Calculated properties

Task: estimate the r2SCAN+U result for BaSrCoF6 in P-31c.
Answer: other spins edge below the valence band top 0.87 eV and other spins edge above the conduction band bottom 0.35 eV

Task: estimate the r2SCAN+rVV10 result for C$_{5}$H$_{18}$CeClO$_{10}$ in P$\bar{1}$.
Answer: other spins edge below the valence band top 3.02 eV and other spins edge above the conduction band bottom 0.78 eV

Task: estimate the DFT-r2SCAN result for Eu$_{2}$(CN$_{2}$)Cl$_{2}$ in C2/m.
Answer: other spins edge below the valence band top 3.57 eV and other spins edge above the conduction band bottom 0.41 eV